Computed values

Cd3MgS2Te2 (space group R3m)
functional: MACE-MPA-0 (machine-learned potential)
unit cell volume (hexagonal axes): 738.7 Å³
number of formula units Z: 3
volume per atom: 30.78 Å³

Mo5B6 (space group Cmmm)
functional: r²SCAN
cell volume V: 216.7 Å³
number of formula units Z: 2